Computed values

## rhombohedral SnIn6Te10 in R-3m
r2SCAN+D3(BJ)-ATM results
N(E) within ~0.4 eV of EF: 0.314 states/eV per atom